crystal  space group  functional  result
Cu2CdSiTe4  Pmn21  SevenNet-l3i5+D3(BJ) (machine-learned potential)  unit cell volume 437.1 Å³; number of atoms in the cell 16; volume per atom 27.32 Å³
TaSi5CGe5  P3m1  GFN1-xTB (tight binding)  unit cell volume (12 atoms) 240.8 Å³
ordered AlP₀.₅As₀.₅  Cc, #9  GFN1-xTB (tight binding)  unit cell volume 686.2 Å³; number of atoms in the cell 32
NbHf₃B₈  P6/mmm, #191  PET-OMAD-S (machine-learned potential)  cell volume V 114.6 Å³; number of atoms in the cell 12
CdMgTe₂  P3m1, #156  PET-OMat-S (machine-learned potential)  unit cell volume 141.7 Å³; number of formula units Z 1
BaS₂  Immm, #71  MACE-MPA-0 (machine-learned potential)  unit cell volume 191.2 Å³; number of formula units Z 2
InLaTe₂  Amm2, #38  PET-OMAD-S (machine-learned potential)  conventional cell volume 243.9 Å³; number of formula units Z 2; volume per atom 30.49 Å³
Al₃BSb₄  Amm2, #38  HSE12s  unit cell volume 419.3 Å³; number of atoms in the cell 16
WNb₂HfC₄  R3m, #160  DFT-HSE06  unit cell volume (hexagonal axes) 266.7 Å³; number of atoms in the cell 24
MnCaO₂  I4₁/amd, #141  r2SCAN+U  volume of the conventional unit cell (16 atoms) 197.3 Å³
Al₂NiLa  Cmcm, #63  DFT (LDA)  cell volume 300.5 Å³; number of atoms in the cell 16; volume per atom 18.78 Å³
ordered GaSb₀.₄As₀.₆  I4̄m2, #119  DFT-r2SCAN  conventional cell volume 501.9 Å³; number of atoms in the cell 20
Ga₆P₃SbAs₂  C2, #5  DFT-r2SCAN  cell volume 536.8 Å³; number of formula units Z 2; volume per atom 22.36 Å³
cubic perovskite FeCaO₃  -  optB88-vdW  unit-cell volume (Z = 1) 52.95 Å³; volume per atom 10.59 Å³
Sc7Pt2Te2  Imm2  r2SCAN+rVV10  volume of the unit cell 488.6 Å³; number of formula units Z 2; volume per atom 22.21 Å³
Pd₇Ca  Fm3̄m, #225  r2SCAN+D3(BJ)-ATM+SOC  unit-cell volume (Z = 4) 499.8 Å³